{"formula": "C₇GeSi₈", "sg": "Pm", "case": "-0.5% equibiaxial strain in (001)", "xc": "PBE", "cell parameter a [Å]": 5.547, "unit-cell edge length b [Å]": 3.137, "c lattice constant [Å]": 10.61, "mass per unit volume [g/cm3]": 3.429, "average nearest-neighbor distance [Å]": 1.923, "minimum first-shell coordination distance d_min of Ge [Å]": 2.206}
{"formula": "SnSi5", "sg": "P3m1", "xc": "r²SCAN", "calculated bandgap [eV]": 0.23}
{"formula": "Al₂Mn₈Si₂V₃W", "sg": "P4/mmm", "xc": "r²SCAN", "compression modulus [GPa]": 125}
{"formula": "TiN on 1.8 nm HfO2 and 0.4 nm SiO2, oxygen plane with 3 N, contact plane with 2 Pt and 2 Ru", "xc": "PBE", "work of separation per unit area [J m-2]": 5.04}
{"formula": "CHfMoP", "sg": "P3m1", "xc": "PET-OMAD-S (machine-learned potential)", "remark": "without LO-TO splitting", "top zone-centre optical mode [cm⁻¹]": 602}
{"formula": "NbSi₆TaV", "sg": "P2", "xc": "SevenNet-l3i5 (machine-learned potential)", "minimum optical phonon frequency ω_min at the Γ point (imaginary modes negative) [cm⁻¹]": 105.3}
{"formula": "LuNaSSe", "sg": "I41md", "case": "+1.5% uniaxial strain along [110]", "xc": "r2SCAN+D3(BJ)-ATM", "εs": 18.0}
{"formula": "face-centered cubic platinum", "case": "+2.4% equibiaxial strain in (001)", "xc": "LDA", "basal-plane ρλ [10⁻¹⁶ Ω m²]": 3.547, "ρ0λ along c [10⁻¹⁶ Ω m²]": 3.420, "E_strained − E_unstrained [meV per atom]": 12.56, "⟨σ∥⟩ (tension positive) [GPa]": 5.071}